crystal & space group & system & method & tandem cell efficiency [%] & top subcell short-circuit current density (J$_{SC}$) [mA/cm²] & short-circuit current density of the silicon bottom cell [mA/cm²] & V$_{oc}$ of the top cell [V] \\
\hline
indium gallium phosphide (In$_{3}$GaP$_{4}$) & P$\bar{4}$3m & thickness: 1500, lifetime: 10 & DEVSIM & 8.7 & 35.9 & 6.5 & 0.77 \\